Hg2BiSbO6 (R-3) by mBJ → calculated smallest valence-to-conduction band gap at the same k-point 2.820 eV
Mg₄S₃Se₂Zn (R3m, #160), -0.5% biaxial strain in the (0001) plane by HSE → calculated smallest valence-to-conduction band gap at the same k-point 3.270 eV
C₄CaS₄ (I4₁/amd, #141) by RS-DDH → calculated smallest valence-to-conduction band gap at the same k-point 2.867 eV
CaGeTe₂ (R3̄m, #166), at 4 GPa by HSE → calculated smallest valence-to-conduction band gap at the same k-point 2.010 eV
CaNb2O6 (C2/m) by HSE → calculated smallest valence-to-conduction band gap at the same k-point 5.276 eV
Ge₃PbTe₄ (Pm, #6) by GW (G0W0 from r2SCAN) (remark: doubtful: the cells may differ in a second way, such as a distortion that only some of them made, so their differences needn't come from the stated change) → calculated smallest valence-to-conduction band gap at the same k-point 1.005 eV, 50th-percentile optical transition energy 2.391 eV
Mg2ZnP2 (P3m1) by HSE → calculated smallest valence-to-conduction band gap at the same k-point 2.183 eV
corundum-type Mg₄O₉Ta₂ by HSE → calculated smallest valence-to-conduction band gap at the same k-point 5.970 eV
LuNO₂Ti (I2₁2₁2₁, #24) by HSE → calculated smallest valence-to-conduction band gap at the same k-point 2.815 eV, orientationally averaged effective hole mass (harmonic average) 0.807 m_e
AlInN₄Sc₂ (C2/m, #12), -2.4% uniaxial strain along [100], other dimensions held by optB88-vdW → calculated smallest valence-to-conduction band gap at the same k-point 1.961 eV
Bi₂Ge₂Te₅ (R3m, #160) by HSEsol → calculated smallest valence-to-conduction band gap at the same k-point 0.542 eV
AgSTl (Pnma, #62) by B1WC → calculated smallest valence-to-conduction band gap at the same k-point 1.157 eV
Sr2AlNbO6 (I4/m) by GGA-PBEsol → calculated smallest valence-to-conduction band gap at the same k-point 3.089 eV
CdCu₂Ga₂S₆Zn (P1, #1) by GW (G0W0 from PBE) → calculated smallest valence-to-conduction band gap at the same k-point 1.034 eV
C₆Cl₄Ru₂S₆ (C2/m, #12), at 2 GPa by DSH → calculated smallest valence-to-conduction band gap at the same k-point 4.041 eV
ScHSSe (Cmc21) by r2SCAN+rVV10 → calculated smallest valence-to-conduction band gap at the same k-point 1.845 eV
LiBGeO4 (I-4), on the lattice of LiBSiO4 by PBEsol+D3(BJ) → calculated smallest valence-to-conduction band gap at the same k-point 5.083 eV
ordered Ba₀.₅Sr₀.₅F₂ (P4/mmm, #123) by r²SCAN → calculated smallest valence-to-conduction band gap at the same k-point 7.265 eV
LaSe₂Tl (R3̄m, #166) by HSE06@PBE → calculated smallest valence-to-conduction band gap at the same k-point 2.593 eV
bismuth bromide (BiBr₃) (P2₁/c, #14), -0.5% uniaxial strain along [010] by LDA → calculated smallest valence-to-conduction band gap at the same k-point 2.499 eV
CaI₄Tl₂ (C2/m, #12), -1.2% uniaxial strain along [010] by HISS → calculated smallest valence-to-conduction band gap at the same k-point 3.759 eV
AsB₆NP₄ (P3m1, #156), at 2.5 GPa by GFN1-xTB (tight binding) (remark: doubtful: the gap is so narrow that the bands may be crossed or inverted) → calculated smallest valence-to-conduction band gap at the same k-point 0.059 eV
Sr2W3O8 (C2/m), -3.6% biaxial strain in the (010) plane by HSE (remark: doubtful) → calculated smallest valence-to-conduction band gap at the same k-point 0.295 eV
Bi₂CaMg₂ (P3̄m1, #164) by r2SCAN-L → calculated smallest valence-to-conduction band gap at the same k-point 1.042 eV
Ga₂Li₂S₃Te (C2, #5) by RS-DDH → calculated smallest valence-to-conduction band gap at the same k-point 3.756 eV
MgAuO2 (C2/m) by HSE → calculated smallest valence-to-conduction band gap at the same k-point 1.952 eV
La3LuSc2O9 (P3m1), -3% biaxial strain in the (0001) plane by HSE → calculated smallest valence-to-conduction band gap at the same k-point 4.626 eV, strain energy per atom 22.02 meV atom⁻¹, average in-plane normal stress (+ tensile, − compressive) -8.541 GPa
GaO₃Pb (P3̄1m, #162), on the lattice of AlPbO3 by GGA-PBEsol → calculated smallest valence-to-conduction band gap at the same k-point 0.460 eV
SSe₂Sn₂TeZn₂ (P3m1, #156), at 2 GPa by Hartree-Fock (remark: doubtful) → calculated smallest valence-to-conduction band gap at the same k-point 5.271 eV
CdHg₂MgSe₄ (R3m, #160) by HSE → calculated smallest valence-to-conduction band gap at the same k-point 0.698 eV
Bi2O2Se (I4/mmm), at 5 GPa by LDA → calculated smallest valence-to-conduction band gap at the same k-point 1.609 eV
CdMgSSe (R3m, #160), -1.5% biaxial strain in the (0001) plane by DD-r2SCANH → calculated smallest valence-to-conduction band gap at the same k-point 2.701 eV